{"formula": "Cd7Te6Br2", "sg": "P-4m2", "xc": "r²SCAN+rVV10", "crystal density [g/cm^3]": 5.59, "E_hull (compound itself excluded from the hull) [meV/atom]": 25, "cohesive energy per atom [eV/atom]": 2.42}
{"formula": "HgMgS2", "sg": "P-4m2", "xc": "DFT-LDA", "frequency of the lowest Γ-point optical mode (negative values denote imaginary frequencies) [cm⁻¹]": 54.61}
{"formula": "WZrN", "sg": "P3m1", "xc": "r2SCAN meta-GGA", "near-Fermi-level density of states (DOS, window half-width ≈ 0.2 eV) [states/eV per atom]": 0.319, "mean Fermi velocity ⟨vF⟩ [10⁵ m/s]": 6.318, "polycrystalline shear modulus in the Voigt-Reuss-Hill approximation [GPa]": 121.7, "Young's modulus E in the Hill approximation [GPa]": 313.4, "C11 [GPa]": 419.7, "C12 [GPa]": 107.3}
{"formula": "LaHCl2", "sg": "P63/mmc", "xc": "rev-vdW-DF2", "exfoliation energy (E_exf) [meV Å⁻²]": 11.9}